Au2Cr2O7 in C2/m
functional: DFT (r2SCAN)
unit cell volume (Z = 2): 328.1 Å³

Ni₂TaZn in #225
functional: DFT (r2SCAN)
unit cell volume (16 atoms): 205.3 Å³
volume per atom: 12.83 Å³

chalcopyrite CuInSe₂
functional: PET-OMat-S (machine-learned potential)
unit cell volume: 405.8 Å³
number of formula units Z: 4

Se₆SiW₆Zn in #174
functional: DFT (PBE)
unit cell volume (14 atoms): 274.4 Å³
volume per atom: 19.60 Å³

Li₂O₄Rb₂Si in #2
functional: DFT (r2SCAN)
unit cell volume: 255.6 Å³
number of atoms in the cell: 18

Br₆FeRu in #149
functional: r2SCAN+U
unit cell volume: 233.1 Å³
number of formula units Z: 1
volume per atom: 29.14 Å³

Ga₆Zr in #225
functional: hybrid DFT (HSE06)
unit cell volume (Z = 4): 519.5 Å³

Ba₄S₄SnTe in #1
functional: r2SCAN+rVV10
unit cell volume: 339.0 Å³
number of formula units Z: 1

GaN₄PZn₂ in #82
functional: r2SCAN+rVV10
unit cell volume (Z = 2): 168.7 Å³

CaSc₂Se₄ in #227
functional: DFT (r2SCAN)
unit cell volume (56 atoms): 1535 Å³

La2Bi2Ti3O12 in I4/mmm
functional: DFT (r2SCAN)
unit cell volume (Z = 2): 481.1 Å³

C₂Ta in #191
functional: hybrid DFT (HSE06)
unit cell volume: 26.98 Å³
number of atoms in the cell: 3